First-principles data

Calculations on Y<sub>2</sub>Pt<sub>6</sub>Ge (P-3m1, No. 164) with DFT (r2SCAN) (remark: metallic, and in good metals electrons carry most of the heat) yield a bulk over shear modulus of 3.84, a longitudinal sound speed of 4.04 km/s, a transverse sound speed of 1.78 km/s, a mean sound speed of 2.01 km/s, a Debye temperature of 228 K and a minimum lattice thermal conductivity of 0.62 W/(m K).

Calculations on Cs<sub>2</sub>CoBr<sub>4</sub> (P2<sub>1</sub>/m, No. 11) with r2SCAN+U+rVV10 yield a distance to the next valence band of its spin of 0.00 eV.

Calculations on a Fe<sub>In</sub> center in CaLa<sub>2</sub>InO (P2/m, No. 10) (substitution level 1/6) with hybrid DFT (HSE06) yield a density of states within about 0.4 eV of the Fermi level of 0.395 states/eV per atom, a spin polarisation near the Fermi level of -3.63 %, a net spin moment of the cell of 2.42 μB and a largest spin moment on one atom of 3.633 μB.

Calculations on C<sub>10</sub>H<sub>4</sub>Br<sub>2</sub>N<sub>4</sub>S<sub>4</sub> (P2<sub>1</sub>/c, No. 14) (at a pressure of 2 GPa) with HSE06+D3(BJ) yield a computed band gap of 1.90 eV.

With r2SCAN+rVV10, we obtain for Cs2Ba2O3 (P21/c) a shear modulus of 8 GPa and a Young's modulus of 22 GPa.

Calculations on Tutton salt Tl<sub>2</sub>Zn(SeO<sub>4</sub>)<sub>2</sub>·6H<sub>2</sub>O with DFT (r2SCAN) yield a distance to the next valence band of 0.00 eV.

Calculations on n-type conduction in BaAg<sub>2</sub>SiTe<sub>3</sub>S (Cm, No. 8) with r2SCAN + SOC (remark: The undoped crystal's own electrons and holes change the coefficient by 10 μV/K or more up to 10¹⁸ per cm³ at 900 K, and the second set's often at heavier doping and lower temperature too. Those values hang on the gap, and on giving electrons and holes the same relaxation time. r2SCAN usually makes a gap too narrow. HSE06 gives these bands a gap of 1.28 eV) yield a highest power factor over relaxation time (with a coefficient of at least 100 microvolt per K, 300 K) of 3.9 ×10¹⁰ W/(m K² s) and a highest power factor over relaxation time (with a coefficient of at least 100 microvolt per K, 600 K) of 16 ×10¹⁰ W/(m K² s).

Calculations on a (1 1 1)-oriented surface of TaB (Pnma, No. 62) with DFT (r2SCAN) yield a work function of 4.82 eV. Experiment gives TaB (Cmcm) a work function of 2.9 eV.

With DFT (r2SCAN), we obtain for D03 Fe<sub>3</sub>Ga (at a pressure of 6 GPa) a lowest optical phonon at the zone centre (negative if imaginary) of 194.0 cm⁻¹.

Calculations on BN (P-6m2, No. 187) (uniaxially strained by +1% along [0001]) with r2SCAN+rVV10 yield a lowest optical phonon at the zone centre (negative if imaginary) of 52.18 cm⁻¹.

Calculations on CsBi(SeO4)2 (R-3) with DFT (r2SCAN) yield a vibrational free energy (50 K) of 62 meV/atom, a vibrational free energy (100 K) of 57 meV/atom, a vibrational free energy (200 K) of 38 meV/atom, a vibrational free energy (600 K) of -105 meV/atom and a vibrational free energy (1000 K) of -315 meV/atom.

With DFT (r2SCAN), we obtain for a Va<sub>V</sub> (q = 0) center in VFe<sub>5</sub> (P4/mmm, No. 123) (vanadium-rich environment) (remark: ends as Fe on V's site beside a vacancy of Fe) a formation energy of 2.50 eV.

Calculations on Sc<sub>3</sub>AsTe<sub>3</sub> (P2<sub>1</sub>/m, No. 11) (temperature: 300) with Boltzmann equation in PET-MAD, on a structure that the potential relaxed and DFT didn't (remark: without scattering by electrons) yield a mean lattice thermal conductivity at 300 K by the Boltzmann equation in a learned potential of 3.71 W/(m K), a lattice thermal conductivity in its best direction at 300 K by the Boltzmann equation in a learned potential of 5.18 W/(m K), a lattice thermal conductivity in its worst direction at 300 K by the Boltzmann equation in a learned potential of 2.59 W/(m K), a ratio of the best direction's lattice thermal conductivity to the worst's at 300 K by the Boltzmann equation in a learned potential of 2.00, a mean lattice thermal conductivity with one isotope of each element at 300 K by the Boltzmann equation in a learned potential of 3.78 W/(m K) and a lattice thermal conductivity along a at 300 K by the Boltzmann equation in a learned potential of 2.68 W/(m K).

With DFT (r2SCAN), we obtain for a (0001)-oriented surface of TiVInC (P-3m1, No. 164) (top layer In, then Ti) a work function of 4.01 eV.

With DFT (PBEsol), we obtain for a neutral Zn vacancy in a sheet of CdZn2Se3 (36-atom cell) a computed widest gap near the Fermi level of 2.222 eV and a computed gap between filled and empty levels of 0.000 eV.

With r2SCAN+rVV10, we obtain for HfRu<sub>2</sub>Ir<sub>2</sub>Ga<sub>3</sub> (P-4m2, No. 115) a shear modulus of 114 GPa and a Young's modulus of 295 GPa.